crystal, space group, theory, result, experimental value
monoclinic SrO₂, C2/c, r²SCAN, heat capacity at 50 K and constant volume 12.0 J/(mol K); heat capacity at 100 K and constant volume 32.7 J/(mol K); heat capacity at 200 K and constant volume 54.3 J/(mol K); heat capacity at 298 K and constant volume 62.4 J/(mol K); heat capacity at 600 K and constant volume 70.5 J/(mol K); heat capacity at 1000 K and constant volume 73.2 J/(mol K), SrO2 (I4/mmm): heat capacity = 69 J/(mol K) (298 K)
tetragonal BaFeRuP₂, I4̄m2, r²SCAN, energy above the ground-state hull 48 meV atom⁻¹; atomization energy per atom 4.85 eV/atom; electronic DOS g(EF) 0.21 per eV per atom; band-structure Sommerfeld coefficient γ_band 2.55 mJ/(mol K²); mass density 6.10 g/cc, -